Simulation summary

formula, space group, case, theory, out-of-plane strain normal to (001) [%]
D022 NbGa3, -, "biaxial ε∥ = +0.75%, (001) plane", PBEsol, -0.317
BeSO4, I-4, "biaxial ε∥ = +1%, (001) plane", PBEsol, -0.549